With r²SCAN, we obtain for MnPd2Al4 [R-3m] (in the ferromagnetic phase) (remark: doubtful: it includes the strain energy of another functional's geometry) a formation energy per atom of -0.6 eV/atom.
With r²SCAN, we obtain for Sr3P2S8 [P-3m1] a formation energy per atom of -1.4 eV/atom.
With r²SCAN, we obtain for CsRb6KO [P1] a formation energy per atom of -0.4 eV/atom.
With r²SCAN, we obtain for Ba3EuTi4O10 [I4/mmm] a formation energy per atom of -3.1 eV/atom.
Calculations on Y4NiRh3BiTe3 [R3m] with r²SCAN+rVV10 yield a formation energy per atom of -1.1 eV/atom.
With r²SCAN+U, we obtain for Ca2FeRhO6 [P-1] a formation energy per atom of -2.1 eV/atom.
Calculations on In4AlSb4As [Imm2] with SevenNet-l3i5 (machine-learned potential) yield a formation energy per atom of -0.2 eV/atom.
Calculations on C8H8Cl2CuNO2 [P-1] with r²SCAN+rVV10 yield a formation energy per atom of -0.4 eV/atom.